Computed values

PET-OMAD-S+D3(BJ) (machine-learned potential) predicts that Li2Zn2AsP (P-4m2) has a unit-cell volume of 91.75 Å³ and a number of formula units Z of 1.

r²SCAN+rVV10 gives the potassium cerium phosphide K3CeP2 (Ibam, orthorhombic) a cell volume V (Z = 4) of 864.5 Å³.

WC gives CuAu-ordered silver indium diselenide (P-4m2, tetragonal) a cell volume (Z = 1) of 109.0 Å³.

GFN1-xTB (tight binding) gives AlB3N4 (Pm, monoclinic) a volume of the conventional unit cell (8 atoms) of 64.39 Å³.

DFT (LDA) predicts that PbSiGe2 (C2/m, monoclinic) has a unit cell volume of 392.7 Å³ and a number of atoms in the cell of 16.

DFT (r2SCAN) predicts that the hafnium tantalum carbide HfTaC2 (P6_3/mmc, hexagonal) has a cell volume V of 93.84 Å³ and a number of formula units Z of 2.

DFT (PBEsol) gives RbTh2(AsO4)3 (C2/c, monoclinic) a unit cell volume of 1053 Å³ and a number of formula units Z of 4.

PBEsol+D3(BJ) predicts that aluminium phosphide (P4_2/mnm, tetragonal) has a volume of the unit cell of 168.0 Å³, a number of formula units Z of 4 and a volume per atom of 20.99 Å³.

DFT (r2SCAN) gives the zirconium vanadium nitride ZrVN2 (P3m1, trigonal) a volume of the conventional unit cell of 124.9 Å³ and a number of formula units Z of 3.

PET-OMAD-S (machine-learned potential) predicts that the magnesium silver tin sulfide MgAg2SnS4 (P-42m, tetragonal) has a conventional cell volume (8 atoms) of 185.5 Å³.

DFT (r2SCAN) gives defect chalcopyrite cadmium indium selenide (I-4, tetragonal) a cell volume (14 atoms) of 411.5 Å³.

r²SCAN+rVV10 gives the barium bismuth oxide Ba3BiO (Pm-3m, cubic) a unit-cell volume of 158.5 Å³, a number of atoms in the cell of 5 and a volume per atom of 31.70 Å³.

DFT (PBEsol) gives Bi2Mo2O9 (P21/c) a unit cell volume (Z = 8) of 1522 Å³ and a volume per atom of 14.63 Å³.

PBE+U predicts that the lithium copper iron oxide Li2CuFeO3 (P4_2/mnm, tetragonal) has a cell volume V of 300.2 Å³ and a number of atoms in the cell of 28.

GFN1-xTB (tight binding) gives ordered In0.25Al0.75P (R3m, rhombohedral) a unit cell volume (hexagonal axes) of 545.2 Å³ and a number of atoms in the cell of 24.

DFT (PBEsol) predicts that the copper indium tungsten oxide CuInW2O8 (C2/c, monoclinic) has a volume of the unit cell of 550.9 Å³, a number of formula units Z of 4 and a volume per atom of 11.48 Å³.

DFT (PBE) predicts that Ag2CeAs2 (P-3m1) has a cell volume of 111.9 Å³, a number of formula units Z of 1 and a volume per atom of 22.39 Å³.

DFT (PBEsol) gives the barium indium germanide Ba3In3Ge20 (Pm-3n, cubic) a unit cell volume (Z = 2) of 1298 Å³.

r²SCAN+rVV10 predicts that the lead mercury sulfide PbHgS (P2_1/m, monoclinic) has a volume of the conventional unit cell of 173.0 Å³ and a number of atoms in the cell of 6.

DFT (PBEsol) predicts that the strontium gallium selenide SrGa4Se7 (C2/c, monoclinic) has a unit cell volume of 1327 Å³ and a number of formula units Z of 4.

DFT (PBEsol) gives LiAl5S4Se4 (P-42m, tetragonal) a unit cell volume of 312.0 Å³ and a number of formula units Z of 1.

rev-vdW-DF2 gives TaPo2Te3 (Cmcm) a unit cell volume of 760.6 Å³ and a number of formula units Z of 4.

PBE+D3(BJ) predicts that WTiSe2Te2 (P3m1, trigonal) has a volume of the conventional unit cell of 134.9 Å³ and a number of atoms in the cell of 6.

DFT (r2SCAN) predicts that intermetallic CaBi2 (Cmcm, orthorhombic) has a cell volume of 374.8 Å³, a number of formula units Z of 4 and a volume per atom of 31.23 Å³.

r²SCAN+rVV10 predicts that Cu2Bi2O2SSe (P4mm, tetragonal) has a volume of the conventional unit cell of 131.5 Å³, a number of formula units Z of 1 and a volume per atom of 16.44 Å³.

PET-OMat-S (machine-learned potential) gives the niobium manganese silicide NbMnSi (P-62m, hexagonal) a unit cell volume (Z = 3) of 126.3 Å³.

SevenNet-l3i5 (machine-learned potential) gives calcium metavanadate (P4/mmm, tetragonal) a unit-cell volume (9 atoms) of 106.2 Å³ and a volume per atom of 11.80 Å³.

DFT (PBEsol) predicts that intermetallic Fe2CoMn3Ni2 (R3m, rhombohedral) (remark: doubtful) has a unit-cell volume (hexagonal axes) of 246.7 Å³ and a number of atoms in the cell of 24.

AM05 gives SrCa2PbTeSe3 (Pm, monoclinic) a conventional cell volume (8 atoms) of 232.8 Å³.

rVV10 gives krypton (P6_3/mmc, hexagonal) a conventional cell volume (2 atoms) of 83.98 Å³ and a volume per atom of 41.99 Å³.

SCAN predicts that intermetallic HfCo3 (Pm-3m, cubic) has a unit cell volume (4 atoms) of 50.85 Å³.

DFT (r2SCAN) gives the magnesium tin sulfide Mg3SnS4 (P4/mmm, tetragonal) a unit cell volume of 157.3 Å³, a number of atoms in the cell of 8 and a volume per atom of 19.67 Å³.